Formula & Space group & System & Functional & Result \\
\hline
Ruddlesden–Popper Sr$_{4}$Ti$_{3}$O$_{10}$ & - & substitutional N impurity at the O site & the study of a defect (r²SCAN, along one configuration coordinate) & full width at half-maximum (FWHM) of the defect-related PL band at 300 K 0.71 eV; HR factor of the defect 18.4 \\
orthorhombic YF3 & Pnma & Ca on Y's site & the study of a defect (r²SCAN, along one configuration coordinate) & full width at half-maximum (FWHM) of the defect-related PL band at 300 K 1.01 eV; HR factor of the defect 49.1 \\
Ge$_{4}$Se$_{9}$ & Pca2$_{1}$, no. 29 & substitutional As impurity at the Se site & the study of a defect (r²SCAN+rVV10, along one configuration coordinate) & full width at half-maximum (FWHM) of the defect-related PL band at 300 K 0.29 eV; HR factor of the defect 9.1 \\
wurtzite AlN & P6$_{3}$mc, no. 186 & substitutional Ge impurity at the N site & the study of a defect (r²SCAN, along one configuration coordinate) & full width at half-maximum (FWHM) of the defect-related PL band at 300 K 0.57 eV; HR factor of the defect 8.8 \\
Ag$_{2}$HgSiTe$_{2}$Se$_{2}$ & C2, no. 5 & substitutional Mn impurity at the Si site & the study of a defect (r²SCAN+rVV10, along one configuration coordinate) & full width at half-maximum (FWHM) of the defect-related PL band at 300 K 0.17 eV \\